* K5Fr2O2Cl3 [I4/mmm, tetragonal]: HSE06 hybrid DFT calculated minimum direct band gap 2.19 eV, calculated band gap including spin-orbit coupling 2.17 eV, calculated lowest direct energy gap with spin–orbit effects 2.17 eV
* BiAg2Rb4Sb [Amm2, orthorhombic]: r2SCAN+rVV10 calculated minimum direct band gap 1.43 eV, calculated band gap including spin-orbit coupling 1.19 eV
* CuSrNaS2 [P2/c, monoclinic]: HSE06 hybrid DFT calculated minimum direct band gap 3.91 eV, calculated band gap including spin-orbit coupling 3.38 eV
* MgI2 [R-3m, rhombohedral]: HSE06 hybrid DFT calculated minimum direct band gap 4.65 eV, calculated band gap including spin-orbit coupling 3.84 eV, calculated lowest direct energy gap with spin–orbit effects 4.30 eV